First-principles data

DFT (r2SCAN) gives Al₂TiO₅ (space group C2/c) a volume of the conventional unit cell of 299.8 Å³ and a number of formula units Z of 4. DFT (r2SCAN) gives ScZrFeSi2 (space group C2/m) a conventional cell volume of 329.0 Å³, a number of atoms in the cell of 20 and a volume per atom of 16.45 Å³. PET-OMat-S (machine-learned potential) predicts that RuGe2Al6 (space group P-62m) has a volume of the conventional unit cell (Z = 1) of 150.5 Å³. DFT (r2SCAN) predicts that Cs4RbAgO2Te (space group P4/mmm) has a cell volume V of 343.5 Å³, a number of atoms in the cell of 9 and a volume per atom of 38.17 Å³. DFT (r2SCAN) gives PbTeS₃ (space group P2₁2₁2₁) a cell volume V of 562.4 Å³ and a number of formula units Z of 4. r2SCAN+rVV10 predicts that RuN₃Cl₂ (space group C2/m) has a unit-cell volume (Z = 4) of 464.4 Å³. DFT (r2SCAN) gives Zr3Tc2Ga (space group P4/mmm) a conventional cell volume (Z = 1) of 108.1 Å³. SevenNet-l3i5 (machine-learned potential) gives HgZnTe2 (space group P3m1) a cell volume of 132.6 Å³, a number of atoms in the cell of 4 and a volume per atom of 33.15 Å³. MACE-MPA-0 (machine-learned potential) predicts that Sr₂LaTaO₆ (space group C2/m) has a volume of the unit cell (20 atoms) of 311.2 Å³ and a volume per atom of 15.56 Å³. EAM (force field) gives FeAg (space group P4/mmm) a volume of the unit cell of 29.95 Å³, a number of atoms in the cell of 2 and a volume per atom of 14.98 Å³. DFT (r2SCAN) predicts that Cu₂GaS₃ (space group Cc) has a unit-cell volume of 436.6 Å³, a number of atoms in the cell of 24 and a volume per atom of 18.19 Å³. DFT (r2SCAN) predicts that Hf₂NbTi₂C₅ (space group R3m) has a unit cell volume (hexagonal axes, Z = 3) of 340.1 Å³ and a volume per atom of 11.34 Å³. SevenNet-l3i5 (machine-learned potential) gives K₂MgGeO₄ (space group I4̄) a volume of the unit cell (16 atoms) of 258.7 Å³ and a volume per atom of 16.17 Å³. DFT (r2SCAN) gives SrCaLa₂Ag₂Se₆ (space group Pm) a unit cell volume of 327.1 Å³, a number of formula units Z of 1 and a volume per atom of 27.26 Å³. r2SCAN+rVV10 predicts that Sr₃Cr₂O₈ (space group R3̄m) has a unit cell volume (hexagonal axes, Z = 3) of 532.0 Å³. r2SCAN+U gives FrFeF3 (space group C2) a conventional cell volume of 537.6 Å³ and a number of atoms in the cell of 30.